First-principles data

* YAl(BO3)2 [R-3]: r2SCAN+U mass density 3.98 g/cm3
* La3YTe6 [R-3]: r2SCAN+rVV10 minimum yttrium–tellurium bond distance d_min 3.01 Å, minimum lanthanum–tellurium bond distance d_min 3.14 Å